At the r²SCAN+rVV10 with HSE06 band edges level, the PbFI/InSe vdW heterojunction shows a CBO (PbFI − InSe) of -0.0802 eV.
According to r²SCAN+rVV10 with HSE06 band edges, the AlOCl/HfS2 vdW heterojunction has a CBO (AlOCl − HfS2) of 3.51 eV.
At the r²SCAN+rVV10 with HSE06 band edges level, the PtSeTe/HfSe2 vdW heterojunction (remark: unreliable, as it has next to no gap) shows a CBO (PtSeTe − HfSe2) of 0.930 eV.
According to r²SCAN+rVV10 with HSE06 band edges, MoTeSe on PtTe2 has a CBO (MoTeSe − PtTe2) of -0.175 eV.
At the r²SCAN+rVV10 with HSE06 band edges level, MoSTe on BiOI (remark: unreliable, as it has next to no gap) shows a CBO (MoSTe − BiOI) of 1.29 eV.
At the r²SCAN+rVV10 with HSE06 band edges level, SnSe2 on Mo0.75W0.25Se2 shows a CBO (SnSe2 − Mo0.75W0.25Se2) of -1.28 eV.
At the r²SCAN+rVV10 with HSE06 band edges level, the ZnPS3/WSi2N4 vdW heterojunction shows a CBO (ZnPS3 − WSi2N4) of -0.376 eV.
At the r²SCAN+rVV10 with HSE06 band edges level, the PtTe2/PtSeS vdW heterojunction (remark: unreliable, as it has next to no gap) shows a CBO (PtTe2 − PtSeS) of 0.416 eV.
According to r²SCAN+rVV10 with HSE06 band edges, the InSe/ZrNCl vdW heterojunction has a CBO (InSe − ZrNCl) of 0.457 eV.
According to r²SCAN+rVV10 with HSE06 band edges, the MoSTe/W0.75Mo0.25S2 vdW heterojunction has a CBO (MoSTe − W0.75Mo0.25S2) of 0.606 eV.
According to r²SCAN+rVV10 with HSE06 band edges, the PtS2/WSSe vdW heterojunction has a CBO (PtS2 − WSSe) of -0.877 eV.
At the r²SCAN+rVV10 with HSE06 band edges level, the W0.75Mo0.25S2/WSSe vdW heterojunction shows a CBO (W0.75Mo0.25S2 − WSSe) of -0.559 eV.
At the r²SCAN+rVV10 with HSE06 band edges level, the BiOBr/WSi2N4 vdW heterojunction shows a CBO (BiOBr − WSi2N4) of -1.93 eV.
According to r²SCAN+rVV10 with HSE06 band edges, the PtSeS/W0.5Mo0.5Te2 vdW heterojunction has a CBO (PtSeS − W0.5Mo0.5Te2) of -0.823 eV.
At the r²SCAN+rVV10 with HSE06 band edges level, the SbI3/MoTe2 vdW heterojunction shows a CBO (SbI3 − MoTe2) of -0.307 eV.
According to r²SCAN+rVV10 with HSE06 band edges, the MoSi2N4/W0.25Mo0.75Te2 vdW heterojunction has a CBO (MoSi2N4 − W0.25Mo0.75Te2) of 0.028 eV.
At the r²SCAN+rVV10 with HSE06 band edges level, the WSSe/WTeSe vdW heterojunction shows a CBO (WSSe − WTeSe) of 0.567 eV.
According to r²SCAN+rVV10 with HSE06 band edges, MoSi2N4 on MgAl2Se4 has a CBO (MoSi2N4 − MgAl2Se4) of -0.351 eV.
According to r²SCAN+rVV10 with HSE06 band edges, BiOCl on In2Se3-tet has a CBO (BiOCl − In2Se3-tet) of -0.686 eV.
At the r²SCAN+rVV10 with HSE06 band edges level, the WSSe/SnSe2 vdW heterojunction (remark: unreliable, as it has next to no gap) shows a CBO (WSSe − SnSe2) of 1.70 eV.